According to r2SCAN+U, LiAgPuO4 in Imma has a modulus of the Pu atomic spin moment with SO coupling of 1.74 μ_B and a total spin magnetic moment with spin-orbit coupling of 1.92 μB per formula unit.
At the r2SCAN with HSE06 band edges level, interstitial Nb in sulvanite Cu3NbS4 in P-43m (in the growth that favours it most) shows an E_form at the VBM (q = +4) of 2.93 eV, an E_form at the VBM (q = +3) of 2.26 eV and an E_form at the VBM (q = 0) of 5.04 eV.
According to r2SCAN, orthorhombic CuAuSi in Fmmm, No. 69 has a density of states at the Fermi level of 0.15 per eV per atom.
According to r2SCAN, U3Ni5Al19 in Cmcm has a net magnetic moment μ of 0.0 μ_B/atom.